Calculated properties

PBEsol gives RbKBi2F8 (C2/m) a lowest optical phonon at the zone centre (negative if imaginary) of 45.09 cm⁻¹, a mean electronic relative permittivity of 2.722 and a long-wavelength refractive index (mean over directions) of 1.650.

r²SCAN+rVV10 gives triclinic C<sub>20</sub>H<sub>26</sub>N<sub>4</sub>O<sub>6</sub> (P-1) an electrons per atom (filled shells, C 2p) of 2.7, a band centre from the valence band top (filled shells, C 2p) of -4.55 eV, an electrons per atom (filled shells, H 1s) of 0.6, a band centre from the valence band top (filled shells, H 1s) of -5.74 eV, an electrons per atom (filled shells, O 2p) of 4.7 and a band centre from the valence band top (filled shells, O 2p) of -2.70 eV.

r²SCAN+rVV10 gives copper(111) [Fm-3m] deposited on thorium diselenide (001) [Pnma] a shortest distance across of 2.51 Å and an interface dipole of 0.916 eV.

r²SCAN with HSE06 band edges predicts that a substitutional phosphorus impurity at the gallium site (P<sub>Ga</sub>) in monoclinic Ga<sub>2</sub>O<sub>3</sub> (4i site, fractional coordinates 0.09, 0, 0.29, growth regime where this defect forms most readily) (remark: further charges may be stable) has a formation energy with Fermi level at valence band top (charge +2) of -5.75 eV, a formation energy with Fermi level at valence band top (charge +1) of -1.69 eV and a formation energy with Fermi level at valence band top (charge 0) of 2.46 eV.

r²SCAN+rVV10 gives triclinic C<sub>10</sub>H<sub>16</sub>ClN<sub>2</sub>S<sub>4</sub>Sb (P-1) a field gradient Vzz (Sb) of -19.0 ×10²¹ V/m², a field gradient's asymmetry (Sb) of 0.16, a quadrupole coupling size (Sb) of 250 MHz, a highest NQR line (Sb) of 74.5 MHz, a field gradient Vzz (Cl) of 11.5 ×10²¹ V/m² and a field gradient's asymmetry (Cl) of 0.04.

r²SCAN with HSE06 band edges predicts that a gallium vacancy (V<sub>Ga</sub>) in orthorhombic AlGaO<sub>4</sub>Zn (Imma) has a transition level above valence band (-2/-3) of 2.98 eV and a transition level below conduction band (-2/-3) of 2.12 eV.

r²SCAN+rVV10 gives monoclinic AsGe<sub>2</sub>La<sub>6</sub>Te<sub>3</sub> (C2/m) a formation energy of -1.6 eV per atom.

r2SCAN gives tetragonal CoLa<sub>2</sub>Ni<sub>3</sub>Sb<sub>4</sub> (P-4m2) a bulk modulus of 101 GPa.

r²SCAN+rVV10 predicts that orthorhombic BrCl<sub>3</sub>PdTl<sub>2</sub> (Amm2) has a distance to the next valence band of 0.58 eV.

PBEsol predicts that AlIn3Ge2S2 (C2) has a mean electron effective mass of 0.04 electron masses.

r2SCAN predicts that monoclinic Ba<sub>2</sub>LaNbO<sub>6</sub> (P2<sub>1</sub>/c) has a quadrupole coupling size (La) of 24.1 MHz, a highest NQR line (La) of 4.92 MHz, a field gradient Vzz (Nb) of -0.83 ×10²¹ V/m², a field gradient's asymmetry (Nb) of 0.98, a quadrupole coupling size (Nb) of 6.38 MHz and a highest NQR line (Nb) of 0.977 MHz.

LDA gives monoclinic Cu<sub>7</sub>Pd<sub>3</sub> (C2/m) (under uniaxial strain of +2.4% in the [001] direction) a density of states within about 0.2 eV of the Fermi level of 0.324 states/eV per atom.